[the RPA on formation and cohesion (on PBEsol's orbitals)] alpha-sodium metaaluminate: formation energy by the RPA = -2.82 eV per atom, cohesive energy by the RPA = 5.07 eV per atom [lab value: NaAlO2 (Pna21): formation enthalpy = -2.9468 eV/atom (298 K)]